Calculated properties

At the LDA level, Ba2ScTaO6 in P4/mmm (remark: doubtful: it includes the strain energy of another functional's geometry) shows a formation energy of -3.51 eV per atom.